[r2SCAN+D3(BJ)] orthorhombic TiPtO₄ [Cmmm, no. 65]: cell volume (12 atoms) = 127.9 Å³
[PBE] orthorhombic Ca₂CuFe₂P₄ [Ibam, no. 72]: unit-cell volume (Z = 4) = 582.1 Å³